Cs5BaPd9Se12 in Fmm2, (001) surface by RPBE (remark: on the second side of (001), next to Cs and Se) → final-state energy E_FS for O2 dissociation (adjacent fragments, RPBE) -0.53 eV